crystal & space group & functional & result \\
\hline
tetragonal uranium oxytelluride (UOTe) & P4/nmm & DFT (r2SCAN) & plasma frequency ω$_{p}$ 0.95 eV; rms electron group velocity at E$_{F}$ 1.86 ×10⁵ m/s; ρ$_{0λ}$ product 114 ×10⁻¹⁶ Ω m²; plasma frequency along the direction where it is lowest 0.71 eV; highest plasma frequency ω$_{p}$ in any direction 1.04 eV; ρλ along the most favorable axis 93.0 ×10⁻¹⁶ Ω m² \\
tetragonal Bi$_{4}$Ni$_{4}$Ti$_{3}$ & I$\bar{4}$2m & DFT (r2SCAN) & C11 183 GPa; C12 74.7 GPa; C13 72.7 GPa; C33 177 GPa; C44 54.6 GPa; C66 58.2 GPa \\